Calculated properties

Formula & Method & Remark & Result \\
\hline
SiGe(110) (F-43m) grown on SrN$_{2}$O$_{6}$(110) (Pa-3) & r2SCAN+rVV10 with HSE06 band edges & - & valence-band edge of SiGe above that of SrN$_{2}$O$_{6}$ 4.81 eV; conduction-band edge of SiGe above that of SrN$_{2}$O$_{6}$ 0.03 eV \\
I-42d AgGaTe2(103) on I-42d AgInSe2(103), fit 3 & r2SCAN+rVV10 with dielectric-dependent hybrid r2SCAN band edges & not checked against measurements & valence-band edge of AgGaTe$_{2}$ above that of AgInSe$_{2}$ 0.57 eV; conduction-band edge of AgGaTe$_{2}$ above that of AgInSe$_{2}$ 0.68 eV \\
R-3 MgPSe3(0001) on Cmcm BaPdS2(110) & r2SCAN+rVV10 with HSE06 band edges & - & valence-band edge of MgPSe$_{3}$ above that of BaPdS$_{2}$ -2.09 eV; conduction-band edge of MgPSe$_{3}$ above that of BaPdS$_{2}$ -0.29 eV \\
Pna21 MgGeN2(010) on Pnma NdRhO3(100) & r2SCAN+rVV10 with HSE06 band edges & 4f levels left out & valence-band edge of MgGeN$_{2}$ above that of NdRhO$_{3}$ -0.409 eV; conduction-band edge of MgGeN$_{2}$ above that of NdRhO$_{3}$ 1.49 eV \\
Sc$_{2}$O$_{3}$(100) (Ia-3) grown on SrO(100) (Fm-3m) & r2SCAN+rVV10 with HSE06 band edges & - & valence-band edge of Sc$_{2}$O$_{3}$ above that of SrO -0.96 eV; conduction-band edge of Sc$_{2}$O$_{3}$ above that of SrO -0.05 eV \\
GeTe(11-20) (R3m) grown on SiC(110) (F-43m) & r2SCAN+rVV10 with HSE06 band edges & - & valence-band edge of GeTe above that of SiC 1.28 eV; conduction-band edge of GeTe above that of SiC -0.238 eV \\
P212121 KAs(001) on I41/amd ScVO4(100) & r2SCAN+rVV10 with HSE06 band edges & - & valence-band edge of KAs above that of ScVO$_{4}$ 3.71 eV; conduction-band edge of KAs above that of ScVO$_{4}$ 0.92 eV \\
Ar(110) (Fm-3m) grown on CaNb$_{2}$O$_{6}$(010) (Pbcn) & r2SCAN+rVV10 with HSE06 band edges & - & valence-band edge of Ar above that of CaNb$_{2}$O$_{6}$ -2.54 eV; conduction-band edge of Ar above that of CaNb$_{2}$O$_{6}$ 2.59 eV \\
CaMnO$_{3}$(010) (Pnma) grown on HfZrO$_{4}$(001) (P2$_{1}$) [ferroelectric hafnia (100)] & r2SCAN+rVV10 with HSE06 band edges & - & valence-band edge of CaMnO$_{3}$ above that of HfZrO$_{4}$ 1.45 eV; conduction-band edge of CaMnO$_{3}$ above that of HfZrO$_{4}$ -2.36 eV \\
HfO$_{2}$(110) (Fm-3m) grown on BaTiO$_{3}$(110) (P4mm) & r2SCAN+rVV10 with HSE06 band edges & - & valence-band edge of HfO$_{2}$ above that of BaTiO$_{3}$ -0.0292 eV; conduction-band edge of HfO$_{2}$ above that of BaTiO$_{3}$ 2.12 eV \\
PrCuS2(001)/BAs(110) & r2SCAN+rVV10 with HSE06 band edges & 4f levels left out & valence-band edge of PrCuS$_{2}$ above that of BAs -0.39 eV; conduction-band edge of PrCuS$_{2}$ above that of BAs -0.09 eV \\
ZnSiN$_{2}$(010) (Pna2$_{1}$) grown on Zn$_{2}$PN$_{3}$(100) (Cmc2$_{1}$) & r2SCAN+rVV10 with HSE06 band edges & - & valence-band edge of ZnSiN$_{2}$ above that of Zn$_{2}$PN$_{3}$ 0.139 eV; conduction-band edge of ZnSiN$_{2}$ above that of Zn$_{2}$PN$_{3}$ 0.807 eV \\